Formula & Symmetry & Theory & Remark & Result \\
\hline
LiNbO2 & R3m & LDA & - & conventional cell volume (hexagonal axes, 12 atoms) 110.9 Å³; volume per atom 9.242 Å³ \\
tetragonal Fe$_2$SrAs$_2$ & I4/mmm & B3LYP & - & conventional cell volume 216.0 Å³; number of atoms in the cell 10 \\
cubic Pb$_2$Rh & Fm-3m & PBEsol & - & conventional cell volume (12 atoms) 284.6 Å³; volume per atom 23.72 Å³ \\
W2Cu & P-3m1 & PBEsol & - & conventional cell volume 43.62 Å³; number of formula units Z 1; volume per atom 14.54 Å³ \\
monoclinic Si$_2$GeSn & Cm & GFN1-xTB (tight binding) & - & conventional cell volume 593.0 Å³; number of formula units Z 6; volume per atom 24.71 Å³ \\
cubic Rh$_2$FeLi & Fm-3m & r²SCAN & - & conventional cell volume 201.8 Å³; number of formula units Z 4; volume per atom 12.61 Å³ \\
chalcopyrite MgGeP$_2$ & - & r2SCAN-L & - & conventional cell volume 351.2 Å³; number of atoms in the cell 16 \\
monoclinic WTa$_{10}$ & C2/m & PET-OMat-S (machine-learned potential) & - & conventional cell volume 396.9 Å³; number of atoms in the cell 22; volume per atom 18.04 Å³ \\
Hf2N & P-3m1 & r²SCAN & - & conventional cell volume (3 atoms) 46.51 Å³ \\
NiCu5 & C2/m & mBEEF & - & conventional cell volume (Z = 2) 133.5 Å³ \\
monoclinic Mn$_2$NaKO$_4$ & P2$_1$ & r2SCAN+U+rVV10 & - & conventional cell volume 194.1 Å³; number of atoms in the cell 16 \\
B1 HfN & - & LDA & - & conventional cell volume (Z = 4) 89.20 Å³; volume per atom 11.15 Å³ \\
MgSc6In7Te14 & R-3 & r2SCAN+rVV10 & - & conventional cell volume (hexagonal axes, Z = 3) 2505 Å³; volume per atom 29.82 Å³ \\
ordered In0.5Ga0.25Al0.25Sb & P3m1 & WC & - & conventional cell volume (8 atoms) 257.8 Å³ \\
2H-GaSb & - & PBEsol & - & conventional cell volume 114.0 Å³; number of atoms in the cell 4; volume per atom 28.51 Å³ \\
LaNiN & P42/mmc & r²SCAN & - & conventional cell volume 98.64 Å³; number of formula units Z 2; volume per atom 16.44 Å³ \\
Sr3Ga4O9 & Cmm2 & r2SCAN0 & - & conventional cell volume 1376 Å³; number of atoms in the cell 96 \\
cubic MgCa$_3$O$_4$ & Pm-3m & HSE06 & - & conventional cell volume (Z = 1) 102.9 Å³ \\
monoclinic BiCdSb & C2/m & r2SCAN+rVV10 & - & conventional cell volume (Z = 4) 344.0 Å³; volume per atom 28.67 Å³ \\
triclinic Ge$_3$Se$_2$S & P-1 & rVV10 & doubtful: it relaxed to a cell whose proportions differ from the given one's by over 8% & conventional cell volume 294.1 Å³; number of atoms in the cell 12 \\
monoclinic Bi$_5$As$_3$Se$_{12}$ & Pm & PBEsol & doubtful: it relaxed to a cell whose proportions differ from the given one's by over 8% & conventional cell volume (Z = 1) 527.9 Å³; volume per atom 26.39 Å³ \\
tetragonal TiHf$_2$C$_3$ & I4/mmm & PET-OMAD-S (machine-learned potential) & - & conventional cell volume (Z = 2) 138.6 Å³ \\
cubic TiCaO$_3$ & Pm-3m & PBE & - & conventional cell volume 58.81 Å³; number of atoms in the cell 5; volume per atom 11.76 Å³ \\
diamond cubic Si & - & revTPSS & - & conventional cell volume (8 atoms) 161.0 Å³ \\
Ba3Hf2O5S2 & I4/mmm & r²SCAN & - & conventional cell volume (Z = 2) 439.0 Å³ \\
monoclinic SnGe$_2$N$_4$ & P2$_1$/m & SevenNet-l3i5 (machine-learned potential) & - & conventional cell volume (14 atoms) 198.5 Å³ \\
orthorhombic ordered Ta$_{0.5}$Nb$_{0.5}$Bi & Imm2 & rVV10 & - & conventional cell volume 191.8 Å³; number of atoms in the cell 8 \\
Cu2Al2GeO6 & C2/m & SevenNet-l3i5 (machine-learned potential) & - & conventional cell volume 250.1 Å³; number of formula units Z 2; volume per atom 11.37 Å³ \\
CsI2 & C2/m & PET-OMAD-S (machine-learned potential) & - & conventional cell volume (Z = 4) 615.3 Å³; volume per atom 51.28 Å³ \\
tetragonal AgY$_3$ & P4/mmm & r²SCAN & - & conventional cell volume (Z = 1) 115.4 Å³ \\
Ni2ZrAl & Fm-3m & r²SCAN & - & conventional cell volume (16 atoms) 225.1 Å³ \\
Bi-I & - & PET-MAD-S 1.6 (machine-learned potential) & - & conventional cell volume (hexagonal axes, 6 atoms) 220.8 Å³; volume per atom 36.80 Å³ \\